Computed values

Calculations on rhombohedral Bi$_{2}$TeSe$_{2}$ in R3m with HSE06+D3 yield a magnetic moment of 0.00 μB/formula unit. Calculations on Mg12Zn3TcTe16 in I-43m with r2SCAN (remark: the magnetic order is undecided) yield a magnetic moment of 5.00 μB per formula unit.